First-principles data

permingeatite (Cu₃SbSe₄) / r²SCAN / N_3d(EF) of Cu in states/(eV·Cu atom): 0.20 / N_5s(EF) of Sb in states/(eV·Sb atom): 0.13 / N_5p(EF) of Sb in states/(eV·Sb atom): 0.026 / N_4p(EF) of Se in states/(eV·Se atom): 0.27
Ga₂PtIrCo₂Mn₂ (space group P4̄m2) / r²SCAN / shear modulus: 76.5 GPa / Young's modulus E: 202 GPa / Poisson ratio (ν): 0.32 / density ρ: 11.9 g/cm³ / bulk modulus B: 188 GPa / universal anisotropy factor AU: 1.9
AlTa₄C₂As (space group P6̄m2) / r²SCAN / imaginary part of the interband dielectric function at 0.5 eV: 20 / imaginary part of the interband dielectric function at 0.75 eV: 40 / imaginary part of the interband dielectric function at 1 eV: 34 / imaginary part of the interband dielectric function at 1.25 eV: 28 / imaginary part of the interband dielectric function at 1.5 eV: 26 / imaginary part of the interband dielectric function at 2 eV: 20
antiperovskite AlGd₃C, -3.6% biaxial strain parallel to (001) / r²SCAN / frequency of the lowest Γ-point optical mode (negative values denote imaginary frequencies): -180.6 cm-1
Pd₂GdSi (space group Pnma) / r²SCAN (remark: metallic, and in good metals electrons carry most of the heat) / bulk-to-shear modulus ratio: 2.79 / compressional wave velocity: 4.58 km/s / shear sound velocity: 2.25 km/s / average sound velocity: 2.53 km/s / Debye temperature (ΘD): 288 K / minimum lattice thermal conductivity κ_min: 0.74 W/m-K
Zr₄ON (space group C2/c) / r²SCAN / stiffness matrix element C46: 0.3 GPa
Mo₂Sr₂N₅ (space group Pmm2) / r²SCAN / real relative permittivity (n² − k²) at 633 nm: 7.0 / imaginary part of the dielectric function at 633 nm: 3.6
KRb₃Cs₂H₆ (space group C2/m) / r²SCAN+rVV10 / valence-band separation Ev1 − Ev2: 0.07 eV
Al₅Mn₆Ti (space group Immm) / r²SCAN / shear modulus: 57 GPa
CsEuCl3 (space group Pm-3m) / r²SCAN+rVV10 / energy above the convex hull: 17 meV atom⁻¹ / cohesive energy of the solid: 4.04 eV atom⁻¹ / density ρ: 3.74 g/cm³
UCuBr₆ (space group C2) / r²SCAN+U+rVV10 / largest sphere-integrated spin magnetisation: 1.21 μB
wurtzite GaN (space group P6₃mc), fluorine-fluorine pair (FN–FN) / HSE06 / transition level (4+/2+) above Ev: 1.31 eV / transition level (4+/2+) below Ec: 1.89 eV / transition level (2+/0) above Ev: 2.58 eV / transition level (2+/0) below Ec: 0.62 eV
VCr₂ScO₆ (space group R3), at T = 600 K / r²SCAN+U / a-axis lattice thermal conductivity: 8.6 W/m-K / b-axis lattice thermal conductivity: 8.6 W/m-K / κph ∥ c: 8.5 W/m-K
MoW₃Te₄Se₄ (space group P3m1) / r²SCAN+rVV10 / mean Bader effective charge QB of W: 0.86 e / mean Bader effective charge QB of Mo: 1.10 e / mean Bader effective charge QB of Te: -0.34 e / mean Bader effective charge QB of Se: -0.58 e
VZrHf₂O₈ (space group P4̄2m) / WC / net spin moment: 0.1 Bohr magnetons per atom
Ca₃BaSe₄ (space group P6₃/mmc) / r²SCAN+rVV10 / calculated smallest direct gap: 3.01 eV